Ce₂HfP₆Sr₃ [C2/m, monoclinic] | r2SCAN+rVV10 | electric field gradient Vzz at Hf: 1.25 ×10²¹ V/m² | electric field gradient asymmetry η at the hafnium nucleus: 0.11 | unsigned quadrupole coupling constant (QCC) of Hf: 102 MHz | highest NQR transition frequency for Hf: 21.9 MHz
Li2PaPd5 [I4/mmm] | r2SCAN meta-GGA | electric field gradient Vzz at Li: -0.04 ×10²¹ V/m²
CsMnNa₂O₄ [I4̄2m, tetragonal] | r2SCAN+U | electric field gradient Vzz at O: 7.72 ×10²¹ V/m² | electric field gradient asymmetry η at the oxygen nucleus: 0.15 | unsigned quadrupole coupling constant (QCC) of O: 4.78 MHz | highest NQR transition frequency for O: 1.43 MHz
Ga₅Ni₂Zr [I4/mmm, tetragonal] | r2SCAN meta-GGA | electric field gradient Vzz at Zr: -0.35 ×10²¹ V/m² | electric field gradient asymmetry η at the zirconium nucleus: 0.00 | unsigned quadrupole coupling constant (QCC) of Zr: 1.48 MHz | highest NQR transition frequency for Zr: 0.445 MHz | electric field gradient Vzz at Ni: -0.24 ×10²¹ V/m² | electric field gradient asymmetry η at the nickel nucleus: 0.00
BaMnTe₃Zn [Cmcm, orthorhombic] | r2SCAN+rVV10 | electric field gradient Vzz at Ba: 2.07 ×10²¹ V/m² | electric field gradient asymmetry η at the barium nucleus: 0.82 | unsigned quadrupole coupling constant (QCC) of Ba: 11.8 MHz | highest NQR transition frequency for Ba: 6.54 MHz | electric field gradient Vzz at Zn: -1.91 ×10²¹ V/m² | electric field gradient asymmetry η at the zinc nucleus: 0.83
strontium selenate [P2₁/c, monoclinic] | r2SCAN meta-GGA | electric field gradient Vzz at Sr: 4.51 ×10²¹ V/m² | electric field gradient asymmetry η at the strontium nucleus: 0.35 | unsigned quadrupole coupling constant (QCC) of Sr: 33.3 MHz | highest NQR transition frequency for Sr: 5.49 MHz | electric field gradient Vzz at Se: -0.98 ×10²¹ V/m² | electric field gradient asymmetry η at the selenium nucleus: 0.44
Ni₂Tb₂Zn [Immm, orthorhombic] | r2SCAN meta-GGA | electric field gradient Vzz at Ni: 5.77 ×10²¹ V/m² | electric field gradient asymmetry η at the nickel nucleus: 0.17 | unsigned quadrupole coupling constant (QCC) of Ni: 22.6 MHz | highest NQR transition frequency for Ni: 11.4 MHz | electric field gradient Vzz at Zn: 7.55 ×10²¹ V/m² | electric field gradient asymmetry η at the zinc nucleus: 0.61
Fe₈Ti₃V [R3m, rhombohedral] | r2SCAN meta-GGA | electric field gradient Vzz at V: 0.27 ×10²¹ V/m² | electric field gradient asymmetry η at the vanadium nucleus: 0.00 | unsigned quadrupole coupling constant (QCC) of V: 0.334 MHz | highest NQR transition frequency for V: 0.072 MHz
Al₃Ir₂NiSc₃ [P6̄2m, hexagonal] | r2SCAN meta-GGA | electric field gradient Vzz at Sc: 1.93 ×10²¹ V/m² | electric field gradient asymmetry η at the scandium nucleus: 0.98 | unsigned quadrupole coupling constant (QCC) of Sc: 10.3 MHz | highest NQR transition frequency for Sc: 1.97 MHz | electric field gradient Vzz at Al: -0.69 ×10²¹ V/m² | electric field gradient asymmetry η at the aluminum nucleus: 0.01
AcKO₆Se₂ [R3̄, rhombohedral] | r2SCAN meta-GGA | electric field gradient Vzz at K: -1.84 ×10²¹ V/m² | electric field gradient asymmetry η at the potassium nucleus: 0.00 | unsigned quadrupole coupling constant (QCC) of K: 2.69 MHz | highest NQR transition frequency for K: 1.34 MHz | electric field gradient Vzz at Ac: -3.07 ×10²¹ V/m² | electric field gradient asymmetry η at the actinium nucleus: 0.00
BaGaRh₂ [R3̄m, rhombohedral] | r2SCAN meta-GGA | electric field gradient Vzz at Ga: 15.1 ×10²¹ V/m² | electric field gradient asymmetry η at the gallium nucleus: 0.00 | unsigned quadrupole coupling constant (QCC) of Ga: 62.4 MHz | highest NQR transition frequency for Ga: 31.2 MHz
BiFeIO₆ [P3̄1c, trigonal] | r2SCAN meta-GGA | electric field gradient Vzz at Bi: -4.71 ×10²¹ V/m² | electric field gradient asymmetry η at the bismuth nucleus: 0.00 | unsigned quadrupole coupling constant (QCC) of Bi: 48.1 MHz | highest NQR transition frequency for Bi: 8.02 MHz | electric field gradient Vzz at Fe: 0.68 ×10²¹ V/m² | electric field gradient asymmetry η at the iron nucleus: 0.00
CLa₄S₃ [P2/c, monoclinic] | r2SCAN meta-GGA | electric field gradient Vzz at C: -0.11 ×10²¹ V/m² | electric field gradient asymmetry η at the carbon nucleus: 0.04
CaF₆Sn [R3̄, rhombohedral] | r2SCAN meta-GGA | electric field gradient Vzz at Ca: -0.33 ×10²¹ V/m² | electric field gradient asymmetry η at the calcium nucleus: 0.00 | unsigned quadrupole coupling constant (QCC) of Ca: 0.326 MHz | highest NQR transition frequency for Ca: 0.070 MHz | electric field gradient Vzz at Sn: -0.41 ×10²¹ V/m² | electric field gradient asymmetry η at the tin nucleus: 0.00
Ba5Mg2Sb5F [Cmcm] | r2SCAN+rVV10 | electric field gradient Vzz at Mg: -0.73 ×10²¹ V/m² | electric field gradient asymmetry η at the magnesium nucleus: 0.93 | unsigned quadrupole coupling constant (QCC) of Mg: 3.52 MHz | highest NQR transition frequency for Mg: 0.940 MHz | electric field gradient Vzz at F: 1.37 ×10²¹ V/m² | electric field gradient asymmetry η at the fluorine nucleus: 0.24
O₁₂Te₃Tl₂U [R3̄m, rhombohedral] | r2SCAN meta-GGA | electric field gradient Vzz at Tl: 0.18 ×10²¹ V/m² | electric field gradient asymmetry η at the thallium nucleus: 0.08 | electric field gradient Vzz at Te: -11.7 ×10²¹ V/m² | electric field gradient asymmetry η at the tellurium nucleus: 0.45